DFT results

Q: What does hybrid DFT (HSE06) give for migration of the P_As–V_As pair in ordered zincblende In0.5Ga0.5As (singly positive) (remark: this method missed its lab check)?
A: The migration barrier (within the (0 0 1) plane) is 2.58 eV.

Q: What does hybrid DFT (HSE06) give for C interstitial migration in rocksalt MgO (Fm-3m, No. 225) (net charge 0, unpaired electrons: 2)?
A: The migration barrier (in all three dimensions) is 3.12 eV.

Task: estimate the hybrid DFT (HSE06) result for migration of the Y_B–V_B pair in zincblende BN (F-43m, No. 216) (triply negative).
Answer: migration barrier (in all three dimensions) 4.87 eV

Task: estimate the RPA+ on HSE06's orbitals result for Pd migration by the interstitial mechanism in C (diamond-cubic, charge 0) (remark: HSE06's own value at that k-point differs by 0.64 eV from that with the cell's usual sampling, so the defect's levels disperse or its state differs).
Answer: migration barrier (in all three dimensions) 3.85 eV

Task: estimate the DFT (r2SCAN) result for Li interstitial migration in 4H-SiC (P6_3mc, No. 186) (singly positive).
Answer: migration barrier (within the (0 0 1) plane) 2.01 eV and upper bound on the migration barrier (in all three dimensions) 2.06 eV

Q: What does RPA+ on r2SCAN's orbitals give for Sn interstitial migration in ordered zincblende Si0.5Ge0.5 (net charge 0) (remark: r2SCAN's gap at that k-point is only 0.36 eV in one structure, and the RPA is unsure at small gaps)?
A: The migration barrier (in all three dimensions) is 1.11 eV.

Q: What does RPA+ on r2SCAN's orbitals give for Ca interstitial migration in zincblende CdTe (doubly positive) (remark: this method missed its lab check)?
A: The migration barrier (in all three dimensions) is 1.08 eV.

Task: estimate the DFT (r2SCAN) result for migration of the Ga_Ti–V_Ti pair in anatase TiO2 (I4_1/amd, No. 141) (net charge -5) (remark: The guest and the vacancy have formal charges of one sign, so they may repel, and be kept together only by the definition).
Answer: migration barrier (along [0 1 0]) 2.04 eV, top of the highest hop in which the guest moves 2.04 eV, upper bound on the migration barrier (within the (1 0 -1) plane) 2.14 eV and upper bound on the migration barrier (in all three dimensions) 2.23 eV